Computed values

monoclinic As4 Cr1 Rh3 in Pm by DFT (r2SCAN) => Cr 3d PDOS at E_F (states/eV/Cr atom) 0.68, Rh 4d PDOS at E_F (states/eV/Rh atom) 0.44, As 4s PDOS at E_F (states/eV/As atom) 0.054, As 4p PDOS at E_F (states/eV/As atom) 0.22
NiRhPt2 in Cmmm by DFT (r2SCAN) => Ni 3d PDOS at E_F (states/eV/Ni atom) 0.88, Rh 4d PDOS at E_F (states/eV/Rh atom) 1.16, Pt 5d PDOS at E_F (states/eV/Pt atom) 0.70